When tetragonal AuAlSe2 [P42/m] (temp. 300 K) is calculated with r²SCAN+rVV10, the lattice thermal conductivity along the a axis within a single 100 nm grain is 1.1 W m⁻¹ K⁻¹, the b-axis κ_ph within one 100 nm crystallite is 1.1 W m⁻¹ K⁻¹ and the intragrain lattice thermal conductivity along c for a grain size of 100 nm is 3.1 W m⁻¹ K⁻¹.
We ran r²SCAN on neutral V_Ru in tetragonal La2RuAgN [P4/mmm] (Ru-rich) and found that its formation energy before geometry optimization is 2.25 eV and its total magnetic moment change ΔM is 0.0 μB.
We ran r²SCAN on monoclinic FrSrAsO4 [P21/m] and found that its ΔE(VB1–VB2) is 0.00 eV.
When tetragonal FrNa2AsS4 [I-42m] ((100) biaxial strain, ε = +1.5%) is calculated with GGA-PBEsol, the theoretical minimum direct band gap is 2.059 eV.
We ran r²SCAN on Fe4Co [C2/m] and found that its theoretical energy band gap is 0.00 eV.
When double perovskite NaLaFeWO6 is calculated with r²SCAN+U shifted to the HSE06 gap, the refractive index at 589 nm for light polarized along c is 2.20, the index of refraction along a at a wavelength of 589 nm is 2.38 and the refractive index n_b at 589 nm is 2.39.
When orthorhombic Ca2Rh2Al [Immm] is calculated with r²SCAN, the electric field gradient V_zz at Ca is -3.20 ×10²¹ V/m², the (V_xx − V_yy)/V_zz at the Ca site is 0.30, the magnitude of e²qQ/h at the Ca site is 3.15 MHz, the highest zero-field quadrupole resonance frequency of the Ca nuclei is 0.669 MHz, the electric field gradient V_zz at Rh is -13.2 ×10²¹ V/m² and the (V_xx − V_yy)/V_zz at the Rh site is 0.15.
We ran r²SCAN on trigonal AcPtPuO6 [P-31c] and found that its mean atomic volume is 15.5 Å³/atom.
We ran HSE on monoclinic K2NbF7 [P21/c] and found that its theoretical energy band gap is 6.95 eV.
When conduction-band electrons in tetragonal LaAg2BiO2Se2 [P4mm] is calculated with r²SCAN with spin–orbit coupling (remark: The undoped crystal's own electrons and holes change the coefficient by 10 μV/K or more up to 10¹⁸ per cm³ at 600 K and up to 10¹⁹ at 900 K, and the second set's often at heavier doping and lower temperature too. Those values hang on the gap, and on giving electrons and holes the same relaxation time. r2SCAN usually makes a gap too narrow. HSE06 gives these bands a gap of 0.92 eV), the thermoelectric power (TEP) at 600 K with doping of 1e+18 per cubic centimetre is -379 μV K⁻¹, the thermoelectric power (TEP) at 600 K with doping of 1e+19 per cubic centimetre is -218 μV K⁻¹ and the thermoelectric power (TEP) at 600 K with doping of 1e+20 per cubic centimetre is -77 μV K⁻¹.
When the Ge_Zr-Hf_Zr complex in monoclinic ZrO2 [P21/c] is calculated with HSE, the binding energy (Fermi level at the host's own trapped hole's level, > 0 is attractive) is 0.02 eV, the binding energy (Fermi level in the middle of the gap, > 0 is attractive) is 0.01 eV, the binding energy (Fermi level at the conduction band minimum, > 0 is attractive) is 0.02 eV and the binding energy (neutral defects, > 0 is attractive) is 0.01 eV.
We ran r²SCAN with spin–orbit coupling on holes in Sr5Bi2OS [P4/mmm] (remark: The undoped crystal's own electrons and holes change the coefficient by 10 μV/K or more up to 10¹⁸ per cm³ at 900 K, and the second set's often at heavier doping and lower temperature too. Those values hang on the gap, and on giving electrons and holes the same relaxation time. r2SCAN usually makes a gap too narrow) and found that its maximum power factor per unit relaxation time (PF/τ) at 300 K is 3.3 ×10¹⁰ W/(m K² s), its maximum power factor per unit relaxation time (PF/τ) at 600 K is 7.2 ×10¹⁰ W/(m K² s) and its maximum power factor per unit relaxation time (PF/τ) at 900 K is 11 ×10¹⁰ W/(m K² s).